Simulation summary

According to MACE-MPA-0 (machine-learned potential), Ir₂AsPO₈ (Imm2) has a bulk modulus K of 165 GPa. At the r²SCAN level, Au₃Yb₅ (I4/mcm) shows a bulk modulus K of 51 GPa. At the r²SCAN level, α-zirconium diantimonide shows a bulk modulus K of 86 GPa. According to r²SCAN, Sr4Pd4O11 (P1) has a bulk modulus K of 134 GPa.